Simulation summary

formula & space group & system & experiment & method & result \\
\hline
Pd₄In₃Sn & Im3̄m, #229 & - & - & r2SCAN & energy above the convex hull 49 meV atom⁻¹; crystal binding energy relative to isolated atoms 3.86 eV per atom; N(E_F) 0.27 per eV per atom; Sommerfeld parameter γ from the bare DOS at E_F 5.12 mJ/(mol K²); calculated density 10.44 g cm⁻³; ΔH_f (incl. SOC) -0.502 eV per atom \\
MnCo & Pm3̄m, #221 & - & - & r2SCAN & energy above the convex hull 71 meV atom⁻¹; crystal binding energy relative to isolated atoms 4.10 eV per atom; N(E_F) 0.74 per eV per atom; Sommerfeld parameter γ from the bare DOS at E_F 3.50 mJ/(mol K²); calculated density 8.25 g cm⁻³ \\
WMn2Al & P4/mmm & on the lattice of WMn2In & - & PBEsol+DMFT & Sommerfeld parameter γ 21.500 mJ/(mol K²) \\
Pd5Cu6Au & Immm & - & - & r2SCAN & energy above the convex hull 0.0 meV atom⁻¹; crystal binding energy relative to isolated atoms 4.08 eV per atom; N(E_F) 0.26 per eV per atom; Sommerfeld parameter γ from the bare DOS at E_F 7.2 mJ/(mol K²); calculated density 11.46 g cm⁻³; ΔH_f (incl. SOC) -0.141 eV per atom \\
PtZn2Al6 & Immm & - & - & r2SCAN & energy above the convex hull 0.0 meV atom⁻¹; crystal binding energy relative to isolated atoms 3.70 eV per atom; N(E_F) 0.26 per eV per atom; Sommerfeld parameter γ from the bare DOS at E_F 5.40 mJ/(mol K²); calculated density 5.25 g cm⁻³; ΔH_f (incl. SOC) -0.349 eV per atom \\
B2 RuGa & - & element: Ru & - & r²SCAN, harmonic & upper bound over lower bound of the lowest forbidden phonon frequency range (DFT-r2SCAN, 1 if there is none) 1; r2SCAN zero-point vibrational energy 31.1 meV atom⁻¹; r2SCAN vibrational entropy at 298 K 65.2 J/(mol K); mean vibration frequency of ruthenium atoms with the r²SCAN meta-GGA 148 cm⁻¹; mean force constant of Ru (r2SCAN) 148 N/m; square root of the one-axis MSD of ruthenium atoms at 0 K calculated with the r²SCAN functional 0.0358 Å \\
MnSi & P21/c & - & MnSi (P213): Sommerfeld coefficient 36 mJ/(mol K²), density 5.9 g/cm³ (given as specific gravity) & r2SCAN & energy above the convex hull 92 meV atom⁻¹; crystal binding energy relative to isolated atoms 4.19 eV per atom; N(E_F) 0.46 per eV per atom; Sommerfeld parameter γ from the bare DOS at E_F 2.16 mJ/(mol K²); calculated density 5.88 g cm⁻³ \\
La₄BiAs₂ & Cmcm, #63 & - & - & r²SCAN+rVV10 & energy above the convex hull 37 meV atom⁻¹; crystal binding energy relative to isolated atoms 5.06 eV per atom; N(E_F) 0.63 per eV per atom; Sommerfeld parameter γ from the bare DOS at E_F 10.50 mJ/(mol K²); calculated density 6.59 g cm⁻³; ΔH_f (incl. SOC) -1.407 eV per atom \\
La₄Ag & I4/mmm, #139 & - & - & r2SCAN & energy above the convex hull 0.0 meV atom⁻¹; crystal binding energy relative to isolated atoms 3.85 eV per atom; N(E_F) 0.85 per eV per atom; Sommerfeld parameter γ from the bare DOS at E_F 10.00 mJ/(mol K²); calculated density 6.42 g cm⁻³ \\
YbAuIn2 & Cmcm & - & - & r2SCAN & energy above the convex hull 0.0 meV atom⁻¹; crystal binding energy relative to isolated atoms 3.20 eV per atom; N(E_F) 0.51 per eV per atom; Sommerfeld parameter γ from the bare DOS at E_F 4.80 mJ/(mol K²); calculated density 10.74 g cm⁻³; ΔH_f (incl. SOC) -0.649 eV per atom \\
BaFeRhP₂ & I4̄m2, #119 & uniaxially strained by +1% along [001], zero transverse strain & - & PBEsol+DMFT & Sommerfeld parameter γ 5.565 mJ/(mol K²) \\
BaPd₂Si & Pnma, #62 & - & - & r2SCAN & energy above the convex hull 4 meV atom⁻¹; crystal binding energy relative to isolated atoms 4.48 eV per atom; N(E_F) 0.28 per eV per atom; Sommerfeld parameter γ from the bare DOS at E_F 2.64 mJ/(mol K²); calculated density 6.76 g cm⁻³ \\